First-principles data

At the r2SCAN level, maricite-type AgMgVO4 shows a conventional cell volume (28 atoms) of 335.2 Å³.